Simulation summary

| Crystal | Space group | Theory | Remark | Result |
|---|---|---|---|---|
| ScTi2Zn6 | P6/mmm | r2SCAN+rVV10 | - | volume 15.4 Å³/atom |
| Rb3NaCuI5 | Imm2 | MACE-MPA-0 (machine-learned potential) | - | highest zone-centre vibration of the computed cell 197.8 cm⁻¹ |
| Bi2MgO4 | P4_2/mbc | DFT (r2SCAN) | - | static dielectric constant 12.7 |
| CaCu6O8 | Fm-3m | DFT (r2SCAN) | - | elastic constant (C11) 193 GPa; elastic constant (C12) 114 GPa; elastic constant (C44) 49.7 GPa |
| amorphous Si74Al26 oxynitride with 68% N | - | DFT (r2SCAN) | a learned potential made the glass | static dielectric constant 8.033 |
| Al4BP5 | I-4m2 | AM05 | - | volume 18.8 Å³/atom |
| Ca4RhBi | C2/c | DFT (r2SCAN) | - | magnetisation 0.013 T; spin polarisation at Fermi level 2 % |
| HfZr3Pb2As2 | P-6m2 | PET-OMat-S (machine-learned potential) | - | volume 22.9 Å³/atom |